Simulation summary

According to r2SCAN+rVV10, orthorhombic Fe3Al2Si4(010)/tetragonal ZrSiS(001) has a separation work of 1.04 J/m^2, a shortest interatomic distance across the interface of 2.26 Å and a work function of Fe3Al2Si4 minus that of ZrSiS of -0.774 eV.
At the r2SCAN level, Fe1 Mg2 Sc6 [Amm2, #38] shows a Sc-3d N(E_F) per eV per Sc atom of 1.04 and a Fe-3d N(E_F) per eV per Fe atom of 0.28.
At the r2SCAN level, Gd2 O5 Re1 [P4/n, #85] shows a dω_max/dP of 2.8 cm-1/GPa, a Grueneisen coefficient of the highest-lying vibrational mode of 0.51, a minimum mode Grüneisen parameter for frequencies at or above 50 cm-1 of 0.32 and a B of 142 GPa.
According to HSE06, La11 Nb4 O28 Tl1 [P1, #1] has a calculated E_g (with SOC) of 4.40 eV, a volumetric mass density of 6.45 g/cm3 and a signed distance to the hull of all other phases (positive above) of 6 meV/atom.
According to r2SCAN, Al4 Co1 La1 [Pmma, #51] has a mean CLTE (1000 K) of 11.7 ppm/°C and a mean CLTE (1300 K) of 11.9 ppm/°C.
According to SCAN+rVV10, Pt replacing Au (site 2 of 2) in Au4 Ca5 In1 [P4/mmm, #123] (1/16 substitution) has an electronic DOS in a window of about ±0.4 eV centered on the Fermi energy of 0.528 states/eV per atom.
According to r2SCAN, AgZnRuF6 [P-31c] has an EFG tensor eigenvalue V_zz for Ru of 18.0 ×10²¹ V/m², a Ru-site field-gradient asymmetry parameter of 0.00, an unsigned quadrupole coupling constant (QCC) of Ru of 200 MHz, a Ru NQR frequency ν_NQR (highest line) of 60.0 MHz, an EFG tensor eigenvalue V_zz for F of -9.95 ×10²¹ V/m² and a F-site field-gradient asymmetry parameter of 0.95.
According to r2SCAN, CaIn3Ga [C2/m] has an unsigned quadrupole coupling constant (QCC) of Ga of 8.17 MHz and a Ga NQR frequency ν_NQR (highest line) of 4.58 MHz.
According to r2SCAN, Se5 Te3 Zn8 [P3m1, #156] has a volumetric mass density of 5.420 g/cm3, a ⟨d_NN⟩ of 2.496 Å, a lattice parameter along the a axis of 4.123 Å, a unit-cell edge length c of 27.07 Å and a mean distance between the zinc site and the 4 closest atoms of 2.531 Å.
According to r2SCAN+rVV10, Br2 Eu2 Se1 [P-3m1, #164] has a valence band effective density of states N_v at room temperature of 5.3e+20 per cm³ and a separation of the two highest valence bands in the VBM spin channel of 0.00 eV.
At the PBEsol level, Cu1 Ga4 Ru3 [R-3m, #166] (at 12 GPa) shows a calculated E_gap of 0.00 eV.
At the r2SCAN + spin-orbit coupling level, holes in Ba2LaSbO6 [C2/m] (remark: The holes are so heavy that they may hop rather than move in bands, which the calculation assumes) shows a Seebeck coefficient at 600 K and a carrier concentration of 1e+18 cm⁻³ of 846 uV/K, a Seebeck coefficient at 600 K and a carrier concentration of 1e+19 cm⁻³ of 648 uV/K, a Seebeck coefficient at 600 K and a carrier concentration of 1e+20 cm⁻³ of 449 uV/K and a Seebeck coefficient at 600 K and a carrier concentration of 1e+21 cm⁻³ of 250 uV/K.
According to r2SCAN, Cu1 Ge1 Nb1 [P4/nmm, #129] has a mean interband contribution to Im ε between 800 and 2500 nm of 40.5, a volume-normalized absorption cross-section of a small spherical particle in water, averaged over λ = 700–1350 nm of 4.55 μm² per μm³ and a volume-normalized absorption cross-section of a small spherical particle in water, averaged over λ = 400–700 nm of 12.3 μm² per μm³.
At the r2SCAN level, NiRhPdAl [F-43m] shows a magnetic moment per atom of 0.00 μB/atom.
At the r2SCAN level, La3Rh2In3 [C2/m] shows a reflectance at 450 nm of 44 %, a reflectance at 550 nm of 53 %, a reflectance at 633 nm of 55 % and a reflectance at 650 nm of 54 %.
At the r2SCAN level, FeNiAs [Pm] shows a DOS(E_F) of 0.29 per eV per atom.
According to MACE-MPA-0 (machine-learned potential), Ba1 La1 O5 V2 [P4/mmm, #123] has a wavenumber of the lowest-lying optical phonon at the Brillouin zone centre (negative if imaginary) of 56.92 1/cm.
At the r2SCAN level, Ag4 La3 Mg1 [P4/mmm, #123] shows an EFG tensor eigenvalue V_zz for Mg of 0.29 ×10²¹ V/m², a Mg-site field-gradient asymmetry parameter of 0.00, an unsigned quadrupole coupling constant (QCC) of Mg of 1.41 MHz, a Mg NQR frequency ν_NQR (highest line) of 0.424 MHz, an EFG tensor eigenvalue V_zz for Ag of 4.46 ×10²¹ V/m² and an Ag-site field-gradient asymmetry parameter of 0.22.
According to r2SCAN, Pd6 Si4 Sr1 [P-6m2, #187] has a ρλ along the worst axis of 27.4 ×10⁻¹⁶ Ω m².
At the HSE06 level, Al on Sn's site next to N on O's site in rutile SnO2 [P42/mnm] shows an E_bind (energy released on pairing) for Fermi energy at the conduction band edge of -0.29 eV.
At the r2SCAN level, nine-layer rhombohedral barium ruthenate (sheared by +1.8% between the [1-100] and [11-20] axes) shows a ⟨d_NN⟩ of 2.160 Å, a minimum distance from Ba to its nearest neighbors of 2.853 Å and a maximum distance from Ba to its first-shell neighbors of 2.987 Å.
At the r2SCAN+U level, MnSeO3 [P21/c] shows an effective mass m_n* for electrons 23° away from [10−1] of 3.4 m0, an effective mass of electrons along the crystallographic b axis of 4.1 m0 and an effective mass m_n* for electrons 26° away from [101] of 6.3 m0.
At the PBEsol level, Mn1 Pd6 V1 [P4/mmm, #123] shows a volumetric mass density of 10.91 g/cm3, a ⟨d_NN⟩ of 2.691 Å, a lattice parameter along the a axis of 5.446 Å, a unit-cell edge length c of 3.819 Å and a mean distance between the vanadium site and the 12 closest atoms of 2.699 Å.
At the r2SCAN level, Ru6 Si5 Zn1 [Immm, #71] (remark: metallic, and in good metals electrons carry most of the heat) shows a Pugh's ratio B/G of 2.31, a P-wave velocity V_P of 6.87 km/s, a shear-wave speed c_s of 3.60 km/s, an average acoustic velocity of 4.03 km/s, a Θ_D of 517 K and a κ_min of 1.5 W/(m K).